{"compound": "GeSSe", "space_group": "Pmn2_1, No. 31", "method": "rVV10", "formation energy [eV atom⁻¹]": -0.18}